Computed values

At the DFT-r2SCAN level, Cu2InAlS4 (space group I-4) shows a shear modulus of 31.6 GPa, a Young's modulus of 83.8 GPa, a Poisson ratio of 0.33, a density of 4.18 g/cm³, a hydrostatic bulk modulus of 80.2 GPa and a universal anisotropy index of 0.85.
At the DFT-r2SCAN level, the (100) surface of RbNbB2O6 (space group Pna21) (another cut) shows a surface energy of 0.44 J/m².
At the DFT-r2SCAN level, the Mössbauer signal from 119Sn nuclei in ferroelectric Sn2P2S6 shows a mean isomer shift against CaSnO3 or SnO2 of 3.77 mm/s.
At the DFT-r2SCAN level, RhPd2Au (space group R-3m) shows a reflectance (450 nm) of 65 %, a reflectance (550 nm) of 69 %, a reflectance (633 nm) of 70 % and a reflectance (650 nm) of 71 %.